Simulation summary

1. hexagonal LaPd$_2$In [P6$_3$/mmc]: DFT-PBE ΔH$_f$ -0.79 eV/atom
2. rhombohedral K$_3$PtH$_6$ [R$\bar{3}$m]: DFT-r2SCAN ΔH$_f$ -0.33 eV/atom
3. orthorhombic TiMnGa [Imma]: DFT-r2SCAN density ρ 6.38 g/cm³, crystal binding energy relative to isolated atoms 3.92 eV/atom, D(E$_F$) 0.82 per eV per atom
4. rock-salt SrS [Fm$\bar{3}$m], under biaxial strain of +1.5% in the (111) plane: DFT-r2SCAN elastic strain energy 3.568 meV/atom, average in-plane stress (tensile positive) 1.344 GPa
5. tetragonal ThSbSe [P4/nmm]: linear response in PBEsol EPC constant λ 0.28
6. trigonal Eu$_2$H$_3$Br [P$\bar{3}$m1]: DFT-r2SCAN average volume per atom 16.8 Å³ per atom
7. rhombohedral CsICl$_2$(11$\bar{2}$0) slab [R$\bar{3}$m], 12.0 Å thick film: PBE+D3 conduction band minimum below the vacuum level 3.51 eV
8. frankdicksonite (BaF$_2$): WC average electron effective mass 0.48 m_0